DFT results

1. Li4HF3 (Pm-3m): HSE conventional cell volume 64.59 Å³, number of atoms in the cell 8
2. FePd2Ag (P4/mmm): SevenNet-0 (machine-learned potential) (remark: doubtful: it relaxed to a cell whose proportions differ from the given one's by over 8%) conventional cell volume (4 atoms) 61.35 Å³, volume per atom 15.34 Å³
3. ScSr2SbO6 (C2/m, no. 12): MACE-MPA-0 (machine-learned potential) conventional cell volume 268.6 Å³, number of atoms in the cell 20
4. Co3FeMn2Sc2C2 (Fmmm, no. 69): PET-OMat-S (machine-learned potential) conventional cell volume (40 atoms) 455.4 Å³
5. PdCs2F6 (Fm-3m, no. 225): GGA-PBEsol conventional cell volume 714.7 Å³, number of atoms in the cell 36
6. Al2Ga2SbAs3 (Cm, no. 8): GGA-PBE conventional cell volume 403.4 Å³, number of formula units Z 2
7. AlAgLa2 (P4/mmm, no. 123): r²SCAN conventional cell volume 110.6 Å³, number of atoms in the cell 4, volume per atom 27.64 Å³
8. Be2Ta3 (P4/mbm, no. 127): PET-OMAD-S (machine-learned potential) conventional cell volume 138.2 Å³, number of atoms in the cell 10